When cadmium selenide (CdSe) (P6$_3$mc, #186) is calculated with an optimally tuned hybrid (PBE-based), the tuned short-range Fock exchange fraction α is 35.5 % and the mean-square spread of the Wannier orbital chosen for optimal tuning is 2.97 Å². We ran an optimally tuned hybrid (PBE-based) on BOI (Pnma) and found that its tuned short-range Fock exchange fraction α is 53.7 % and its mean-square spread of the Wannier orbital chosen for optimal tuning is 2.08 Å².